Computed values

crystal; symmetry; measured; method; density [g/cm³]; energy above competing phases [meV/atom]; cohesive energy [eV/atom]
K2C2 (potassium carbide); I41/acd; density 1.62 g/cm³ (X-ray); DFT (r2SCAN); 1.61; 164; 4.10